DFT results

Calculations on C5H5BBrF4N (C2/c) with r²SCAN+rVV10 yield a unit cell volume of 784.7 Å³ and a number of formula units Z of 4.
Calculations on As2B3Sb (P3m1) with DFT-PBEsol yield a unit cell volume (6 atoms) of 89.88 Å³.
Calculations on Li2AcNpF8 (I-4) with r²SCAN+U yield a unit cell volume of 337.9 Å³, a number of atoms in the cell of 24 and a volume per atom of 14.08 Å³.
Calculations on S3SeV2 (P3m1) with PBE+D3(BJ) yield a unit cell volume of 102.7 Å³ and a number of formula units Z of 1.
With PBE+U, we obtain for Co3LiO12Ru4 (Im-3) a unit cell volume (40 atoms) of 415.6 Å³ and a volume per atom of 10.39 Å³.
With MACE-MPA-0 (machine-learned potential), we obtain for Ir3Ta (I4/mmm) a unit cell volume of 242.2 Å³, a number of formula units Z of 4 and a volume per atom of 15.14 Å³.
Calculations on Mg2PbSi (P63/mmc) with revPBE yield a unit cell volume of 209.7 Å³, a number of formula units Z of 2 and a volume per atom of 26.22 Å³.
With DFT-r2SCAN, we obtain for Na2O3Ti (C2/c) a unit cell volume of 521.3 Å³ and a number of formula units Z of 8.
With DFT-PBE, we obtain for CsF6YZn (Imma) a unit cell volume of 701.6 Å³ and a number of atoms in the cell of 36.
Calculations on O3TaTi (Pmmn) with r²SCAN+U yield a unit cell volume (40 atoms) of 458.8 Å³.
With HSE06+D3(BJ), we obtain for S3SnTeTi (P3m1) a unit cell volume (6 atoms) of 130.4 Å³ and a volume per atom of 21.73 Å³.
With DFT-HSE06, we obtain for As2HfO7 (R-3) a unit cell volume (hexagonal axes, Z = 3) of 522.3 Å³ and a volume per atom of 17.41 Å³.
Calculations on Ba2CoF10Mg2 (C2/m) with PBE+U yield a unit cell volume of 834.6 Å³ and a number of atoms in the cell of 60.
Calculations on CoMn2O5(OH) (Pmn21) with r²SCAN+rVV10 yield a unit cell volume (20 atoms) of 163.2 Å³.
With r²SCAN+U, we obtain for BaLaTi2O6 (P4/mmm) a unit cell volume of 125.4 Å³ and a number of atoms in the cell of 10.
Calculations on α-O8P2Sr3 with DFT-r2SCAN yield a unit cell volume (hexagonal axes) of 498.4 Å³ and a number of atoms in the cell of 39.
Calculations on Cd3MgS2Se2 (P3m1) with PET-OMAD-S (machine-learned potential) yield a unit cell volume (8 atoms) of 207.1 Å³.
With SevenNet-0 (machine-learned potential), we obtain for BaGa2O6Pb (R-3) a unit cell volume (hexagonal axes, Z = 3) of 483.9 Å³.
With DFT-r2SCAN, we obtain for AsSbSc2 (Imma) a unit cell volume (32 atoms) of 737.5 Å³.
With PET-OMAD-S+D3(BJ) (machine-learned potential), we obtain for Hf2S6Zr (P-3m1) a unit cell volume of 182.8 Å³, a number of atoms in the cell of 9 and a volume per atom of 20.31 Å³.
Calculations on Ge2Ni3Pt (P4mm) with DFT-PBEsol yield a unit cell volume of 76.73 Å³ and a number of atoms in the cell of 6.
With DFT-HSE06, we obtain for Al5AsIn2P6 (R3m) a unit cell volume (hexagonal axes) of 932.6 Å³ and a number of formula units Z of 3.
With DFT-r2SCAN, we obtain for Na2NbO6Ta (R3) a unit cell volume (hexagonal axes, 30 atoms) of 384.4 Å³ and a volume per atom of 12.81 Å³.
Calculations on In3O6Sb (R3) with DFT-PBEsol yield a unit cell volume (hexagonal axes, 30 atoms) of 399.7 Å³.